DFT results

Task: estimate the DFT-PBEsol result for NbWIr₂O₈ (No. 6).
Answer: volume of the unit cell 132.7 Å³, number of formula units Z 1 and volume per atom 11.05 Å³

Q: What does DFT-PBEsol give for CaAg₂Sn₃ (No. 191)?
A: The volume of the conventional unit cell is 151.1 Å³ and the number of formula units Z is 1.

Task: estimate the PBE+D3 result for Rb₃Sb₂Br₉ (No. 164).
Answer: unit cell volume (14 atoms) 506.9 Å³ and volume per atom 36.21 Å³

Task: estimate the DFT (r2SCAN) result for lacunar spinel V₄GaSe₈ (No. 216).
Answer: unit cell volume (Z = 4) 1063 Å³ and volume per atom 20.44 Å³